First-principles data

Crystal & Symmetry & Case & Functional & Remark & Result \\
\hline
YCuAuGe$_{2}$ & I$\bar{4}$m2, no. 119 & - & r²SCAN & - & ε$_{2}$ at 3 eV excluding the intraband (Drude) term 14; ε$_{2}$ at 5 eV excluding the intraband (Drude) term 9.8 \\
CaLa$_{6}$Mg$_{2}$ & C2/m, no. 12 & - & r²SCAN & - & bulk modulus B$_{0}$ 26 GPa \\
V4Mo & R-3m & at 16 GPa & HSE06 & doubtful: the k-mesh, or the interpolation on it, may be too coarse & min. optical phonon freq. at Γ (imag. as negative) 215.3 cm^-1 \\
CaLa$_{3}$Se$_{4}$ & Cmmm, no. 65 & $\mathrm{V_{Se}}^{0}$ center (next to 1 Ca and 5 La), supercell size: 32 atoms, reference: pure elements & optPBE-vdW & doubtful: it includes the strain energy of another functional's geometry & energy of formation 4.6 eV \\
C$_{8}$H$_{6}$Br$_{2}$HgN$_{4}$ & P2$_{1}$/c, no. 14 & hole transport & HSE06 + SOC & - & thermoelectric power at 600 K and a carrier density of 1e+18 cm⁻³ 660 μV/K; thermoelectric power at 600 K and a carrier density of 1e+19 cm⁻³ 462 μV/K; thermoelectric power at 600 K and a carrier density of 1e+20 cm⁻³ 268 μV/K; thermoelectric power at 600 K and a carrier density of 1e+21 cm⁻³ 101 μV/K \\
Ca$_{6}$Pt$_{5}$Au & Immm, no. 71 & - & r²SCAN & - & maximum ρλ over the transport axes 28.1 ×10⁻¹⁶ Ω m² \\
ordered PtSi$_{0.25}$Ge$_{0.75}$ & Pm, no. 6 & - & LDA & - & calculated VBM–CBM gap 0.0 eV \\
YCuF6 & R-3 & - & HLE17 & - & maximum site-projected spin moment 1.032 Bohr magnetons \\
Na$_{2}$CN$_{2}$ & C2/m, no. 12 & (100) face, 14.2 Å thick & LDA & - & E$_{vac}$ − E$_{CBM}$ 2.1 eV \\
BaMgGa$_{3}$ & - & (100)-oriented film, thickness of about 14 Å, with substitution of the outermost Ga by Sn & HSE06 & - & calculated VBM–CBM gap 0.0 eV \\
La$_{6}$RuIr$_{2}$Au & R3, no. 146 & - & r²SCAN & - & calculated band-gap energy (incl. SOC) 0.00 eV \\
La2Rh3PdSb4 & P-4m2 & - & r²SCAN & - & bare intraband plasma frequency ħω_p 3.86 eV; smallest principal value of unscreened ħω_p 2.84 eV; ħω of the lowest plasmon 14.87 eV; solar absorptivity of the opaque material 48 %; daylight transmission at 10 nm thickness 36 %; width of the hyperbolic frequency range 0.00 eV \\
MgCd$_{2}$S$_{3}$ & Cmc2$_{1}$, no. 36 & - & r²SCAN shifted to the HSE06 gap & - & long-wavelength index of refraction 2.17; high-frequency dielectric constant ε$_{∞}$ 4.69; refractive index n (λ = 589 nm) 2.27; birefringence in the long-wavelength limit 0.007; birefringence at a wavelength of 589 nm 0.010; Abbe number V$_{d}$ 14 \\
MgTi2O4 & I41/a & - & r²SCAN+U & - & % change in a per 1% change in cell volume 0.29; Δc/c (%) per 1% ΔV/V 0.42 \\
Ag$_{3}$Mn(PO$_{4}$)$_{2}$ & P$\bar{1}$, no. 2 & - & r²SCAN+U & - & T$_{N}$ 5.0 K; magnetic ordering temperature in the mean-field approximation 12 K; Weiss constant θ -13 K; total magnon bandwidth W$_{mag}$ 1.6 meV; highest magnon speed 1.2 km/s; velocity of the slowest spin waves 0.11 km/s \\
C$_{4}$H$_{16}$Br$_{3}$CeO$_{4}$ & P$\bar{1}$, no. 2 & - & r²SCAN+rVV10 & - & C$_{45}$ 3.4 GPa; C$_{46}$ 1.5 GPa; C$_{56}$ 1.4 GPa \\
Bi$_{7}$Ta$_{3}$O$_{18}$ & P1, no. 1 & $\mathrm{Co_{Ta}}$ center, 1a site at x = 0.19, y = 0.84, z = 0.19, growth conditions giving the lowest defect formation energy & r²SCAN with HSE06 band edges & further charges may be stable & E$_{f}$(q = 0, E$_{F}$ = E$_{VBM}$) 2.94 eV; E$_{f}$(q = -1, E$_{F}$ = E$_{VBM}$) 3.05 eV; E$_{f}$(q = -2, E$_{F}$ = E$_{VBM}$) 3.96 eV; E$_{f}$(q = -3, E$_{F}$ = E$_{VBM}$) 5.89 eV \\
YSc2Zn2 & Cmcm & - & r²SCAN & - & minimum scandium–zinc bond distance d$_{min}$ 2.87 Å; minimum yttrium–zinc bond distance d$_{min}$ 3.00 Å \\
Co$_{3}$WN$_{5}$ & Cm, no. 8 & - & r²SCAN & - & maximum atomic magnetic moment μ$_{max}$ 2.05 Bohr magnetons; spontaneous magnetization 0.00 T; absolute DOS spin polarization at E$_{F}$ 0.00 %; energy advantage of parallel spin alignment over the best alternative arrangement -11 meV per magnetic atom \\
BeSnSb2 & I-42d & - & r²SCAN+rVV10 & - & lattice vibrational free energy at 50 K 37 meV atom⁻¹; lattice vibrational free energy at 100 K 32 meV atom⁻¹; lattice vibrational free energy at 200 K 12 meV atom⁻¹; lattice vibrational free energy at 298 K -19 meV atom⁻¹; lattice vibrational free energy at 600 K -153 meV atom⁻¹; lattice vibrational free energy at 1000 K -390 meV atom⁻¹ \\
Y$_{3}$Mg$_{2}$TiS$_{8}$ & R$\bar{3}$m, no. 166 & T/K = 600 & r²SCAN & - & intragranular κ$_{lat}$ along the a axis (grain size 100 nm) 2.3 W/m-K; lattice thermal conductivity along the b axis within a single 100 nm grain 2.3 W/m-K; κ$_{L}$ along c in a single 100 nm grain 2.1 W/m-K \\
BaNi4As3 & P4/mmm & - & r²SCAN & - & bulk modulus B$_{0}$ 93 GPa \\
RbIBr$_{2}$ & R$\bar{3}$m, no. 166 & - & PBEsol+D4 & - & min. optical phonon freq. at Γ (imag. as negative) 37.20 cm^-1; average high-frequency dielectric constant 4.131; directionally averaged long-wavelength refractive index 2.032; birefringence (n$_{e}$ − n$_{o}$) 0.661 \\
LaNiZr$_{2}$N$_{4}$ & Cmcm, no. 63 & - & r²SCAN & - & magnetic moment per atom 0.1 Bohr magnetons per atom \\
Sc$_{2}$MgPt$_{4}$Al & P4/mmm, no. 123 & - & r²SCAN & - & width of the hyperbolic frequency range 0.00 eV; mean imaginary dielectric constant ε₂ due to interband transitions at wavelengths of 800 to 2500 nm 34 \\
MgCd$_{2}$Se$_{3}$ & Imm2, no. 44 & - & r²SCAN+rVV10 & - & ρ$_{calc}$ 4.88 g/cc; energy relative to the most stable decomposition products 9 meV atom⁻¹; cohesive energy 3.06 eV atom⁻¹ \\
V$_{5}$MnRu$_{2}$ & I4/mmm, no. 139 & - & r²SCAN & - & number of 3d electrons per vanadium atom in filled states 3.9; occupied V 3d band center relative to the Fermi level -2.20 eV; number of 3d electrons per manganese atom in filled states 5.9; occupied Mn 3d band center relative to the Fermi level -2.37 eV; number of 4d electrons per ruthenium atom in filled states 7.3; occupied Ru 4d band center relative to the Fermi level -3.47 eV \\
Ge3Te4 & R-3m & - & rVV10 & doubtful & average DOS within approximately ±0.2 eV of the Fermi level 0.662 states/eV per atom \\
BaPd$_{3}$Ge$_{2}$ & P6/mmm, no. 191 & - & r²SCAN & - & number of 5p electrons per barium atom in filled states 6.0; occupied Ba 5p band center relative to the Fermi level -14.05 eV; number of 4d electrons per palladium atom in filled states 9.4; occupied Pd 4d band center relative to the Fermi level -3.56 eV; number of 4s electrons per germanium atom in filled states 1.5; occupied Ge 4s band center relative to the Fermi level -9.35 eV \\
AgCoO2 & P63/mmc & Ni on Co's site & r²SCAN with HSE06 band edges & - & donor level (0/+) above E$_{v}$ 1.27 eV; donor level (0/+) below E$_{c}$ 1.49 eV; acceptor level (−/0) above E$_{v}$ 1.77 eV; acceptor level (−/0) below E$_{c}$ 0.99 eV \\
BaMg$_{3}$Cu & Pm$\bar{3}$m, no. 221 & - & r²SCAN & - & modulus of elasticity in shear 23.6 GPa; Young's modulus 57.3 GPa; lateral contraction ratio ν 0.21; ρ$_{calc}$ 3.37 g/cc; bulk modulus −V(∂P/∂V) 33.1 GPa; universal elastic anisotropy index 1.3 \\
Ag4GaAl & P-1 & - & r²SCAN & - & principal EFG component V$_{zz}$ at the Ga site 2.34 ×10²¹ V/m²; asymmetry parameter of the electric field gradient at Ga 0.15; Ga quadrupolar coupling magnitude 9.67 MHz; highest nuclear quadrupole resonance frequency of gallium 4.85 MHz; principal EFG component V$_{zz}$ at the Al site 0.51 ×10²¹ V/m²; asymmetry parameter of the electric field gradient at Al 0.71 \\